DFT results

Pd9CuAl2 (P4/mmm) was studied in r2SCAN, where its worst-axis ρ0λ equals 11.4 ×10⁻¹⁶ Ω m².
Within r2SCAN+rVV10, monoclinic Au3CoNi2O6 (C2/m, No. 12) (remark: not the ground state) is found to have a V/N of 11.1 Å3/atom.